Calculated properties

Crystal, Symmetry, Case, Method, Remark, Result
Eu2InSbO7, Imma, -, DFT (r2SCAN), -, N_V (300 K) 1e+20 cm⁻³; energy separation to the next valence band of the same spin 0.07 eV; energy distance to the opposite-spin VBM 0.20 eV
Ag₂PdSc, F4̄3m, -, DFT (r2SCAN), -, CIE L* 60; CIE 1976 a* coordinate 4; b* -18; C*_ab 19
Na (110)/B-ended MoB₂ (0001) (rhombohedral MoB₂ structure), -, -, r2SCAN+rVV10, -, work of separation 2.09 J/m²; W_ad (capped at 2γ_metal) 0.53 J/m²; contact angle (CA) 0 °; interface spacing 2.16 Å
GaInN₂, Pmc2₁, gallium vacancy (VGa), r2SCAN with HSE06 band edges, -, charge-state transition level (+3/+2) referenced to the VBM 0.29 eV; charge-state transition level (+3/+2) under the CBM 1.29 eV; charge-state transition level (+2/+1) referenced to the VBM 0.68 eV; charge-state transition level (+2/+1) under the CBM 0.91 eV; charge-state transition level (+1/0) referenced to the VBM 1.57 eV; charge-state transition level (+1/0) under the CBM 0.01 eV
PtYbO₃, Cmcm, -, hybrid DFT (HSE06), -, maximum absolute site-projected moment within Yb spheres 0.98 μB; maximum absolute site-projected moment within Pt spheres 0.50 μB; maximum absolute site-projected moment within O spheres 0.16 μB
AlGaAg₂O₄, P3̄m1, for T = 300 K, DFT (r2SCAN), -, phonon thermal conductivity along the a axis 28 W m-1 K-1; lattice contribution to the b-axis thermal conductivity 28 W m-1 K-1; lattice thermal conductivity κ_l in the c direction 26 W m-1 K-1
zircon-type YAsO₄, I4₁/amd, magnesium substituting for yttrium (MgY), r2SCAN with HSE06 band edges, further charges may be stable, PL band width W(300 K) for electron capture by the 0 state 0.71 eV
Pt₅RhMn₂, Pbam, -, DFT (r2SCAN), -, principal EFG component V_zz at the Mn site 0.06 ×10²¹ V/m²; Mn NQCC (absolute value) 0.514 MHz; highest ν_NQR(Mn) 0.140 MHz
hexagonal Li₃P, P6₃/mmc, -, r2SCAN shifted to the HSE06 gap, -, "calculated E_onset − E_g 1.52 eV; E_onset (direct absorption, α = 10/μm) 2.98 eV; α at 589 nm (direct transitions only) 0.00 per μm; η_max of an ideal 0.5 μm thick solar cell (direct transitions only) 2.5 %"
thortveitite-type Y₂Si₂O₇, -, "fluorine substituting for oxygen (FO), crystallographic site 4i, (x, y, z) = (0.38, 0, 0.71)", r2SCAN with HSE06 band edges, -, charge-state transition level (+1/-1) referenced to the VBM 5.35 eV; charge-state transition level (+1/-1) under the CBM 1.25 eV
YMgInGa, Pmmm, -, DFT (r2SCAN), -, width of the hyperbolic region 0.00 eV; mean interband ε″ (800–2500 nm) 25
Hf₂ScP₂, P4/mbm, -, DFT (r2SCAN), -, mean interband ε″ (800–2500 nm) 30
Be₂La₂O₅, C2/c, -, DFT (r2SCAN), -, occupation n_5d per La atom 1.1; occupied La 5d band center relative to the valence band maximum -2.52 eV; occupation n_4f per La atom 0.2; occupied La 4f band center relative to the valence band maximum -1.66 eV; occupation n_2p per O atom 4.9; occupied O 2p band center relative to the valence band maximum -2.15 eV
LaSeBr, P2₁/c, temperature: 300, r2SCAN+rVV10, -, "r2SCAN Boltzmann-transport lattice thermal conductivity κ_l along the best-conducting direction at 300 K 1.45 W m-1 K-1; Tr(κ_L)/3 of the isotopically pure material at 300 K (BTE, r2SCAN functional) 1.14 W m-1 K-1; four-phonon contribution to the total scattering rate of heat-carrying phonons at 300 K (BTE, r2SCAN) 17.0 %; cutoff MFP giving half of the total lattice thermal conductivity at 300 K by the BTE with the r2SCAN meta-GGA 4.8 nm; lattice thermal conductivity κ_a at 300 K from r2SCAN BTE calculations 0.83 W m-1 K-1; κ_ph(300 K) parallel to b from the Peierls–Boltzmann equation at the r²SCAN level 1.45 W m-1 K-1"
RhIr₃Ti₂Ta₂, Fmmm, -, DFT (r2SCAN), -, lowest optical phonon frequency at Γ (imaginary shown as negative) 28.43 cm-1
InMg₂CuS₄, I4̄2m, -, DFT (r2SCAN), -, volume 21.9 Å³/atom
Ge₄Se₃S, Pmn2₁, -, DFT (r2SCAN), -, directionally averaged high-frequency permittivity 20.98
Sc₂CaSiN₄, Cmcm, "neutral scandium vacancy (VSc), 48-atom supercell, referenced to the pure elements", DFT (r2SCAN), -, ΔE_f 10.38 eV
AlCd₂AgTe₄, I4̄2m, -, r2SCAN+rVV10, -, Pugh ratio (K/G) 3.05; longitudinal sound velocity 3.44 km/s; transverse speed of sound 1.64 km/s; Debye sound velocity v_D 1.85 km/s; Debye temperature (Θ_D) 172 K; minimum lattice thermal conductivity κ_min 0.37 W m-1 K-1
In₂Ba₆N, Fm3̄m, -, DFT (r2SCAN), -, saturation magnetisation μ_0M_s 0.091 T; spin polarization P at the Fermi energy -59 %
Sc6CrTe2, P-62m, -, DFT (r2SCAN), -, elastic constant C11 119 GPa; elastic constant C12 49.7 GPa; elastic constant C13 43.3 GPa; elastic constant C33 93.1 GPa; elastic constant C44 55.7 GPa
amorphous Zn50Mg29Ge16Sn5 oxide, -, -, r2SCAN with HSE06's shift, a learned potential made the glass, refractive index at 633 nm 1.876
AuAgBa₄O₆, Cmcm, gold vacancy (VAu), r2SCAN with HSE06 band edges, -, charge-state transition level (-1/-2) referenced to the VBM 1.50 eV; charge-state transition level (-1/-2) under the CBM 1.56 eV; charge-state transition level (-2/-3) referenced to the VBM 1.64 eV; charge-state transition level (-2/-3) under the CBM 1.43 eV
InRbFr₂I₆, Fm3̄m, -, r2SCAN+rVV10, -, occupation n_4p per Rb atom 6.0; occupied Rb 4p band center relative to the valence band maximum -9.85 eV; occupation n_5s per In atom 1.0; occupied In 5s band center relative to the valence band maximum -5.60 eV; occupation n_5p per In atom 1.7; occupation n_5p per I atom 5.5
MoZrHfTe₆, P3m1, -, hybrid DFT (HSE06), -, electronic DOS in a window of about ±0.2 eV centered on the Fermi energy 0.202 states/eV per atom
Ga₂Zn₂Ag₅, P1̄, -, DFT (r2SCAN), -, interband part of Im ε(ω) at a photon energy of 3 eV 7.9; interband part of Im ε(ω) at a photon energy of 5 eV 3.3
PbGeB₂O₆, R3̄, -, r2SCAN shifted to the HSE06 gap + spin-orbit coupling, -, n_⊥c (λ = 589 nm) 1.98; refractive index at 589 nm for light polarized along c 1.93
HfBi₂PbO₆, R3, -, MACE-MPA-0+D3(BJ) (machine-learned potential), -, single-crystal elastic constant C44 27.92 GPa; Hill-averaged Poisson ratio 0.406; longitudinal sound velocity v_l (polycrystalline) 3.290 km/s; polycrystalline transverse sound velocity 1.312 km/s; Debye temperature (elastic) 176.6 K
Ni₂Hf₃Si₃, Cmcm, -, DFT (r2SCAN), -, elastic constant C11 297 GPa; elastic constant C12 150 GPa; elastic constant C13 95.6 GPa; elastic constant C22 266 GPa; elastic constant C23 118 GPa; elastic constant C33 326 GPa
RuAl/4H-SiC (0001), -, -, r2SCAN with HSE06 band edges, this method failed its lab check, barrier height Φ_Bn 1.64 eV; barrier height Φ_Bp 1.49 eV
β-CrPO₄, -, -, PBEsol+U, without LO-TO splitting, highest optical phonon frequency at Γ 1176 cm-1
amorphous AgGeSeS (atomic ratio Ag:Ge:Se:S = 5:17:50:28), -, -, r2SCAN+rVV10, a learned potential made the glass; this method failed its lab check; its conductivities tend to be low, κ_AF at 600 K 0.146 W m-1 K-1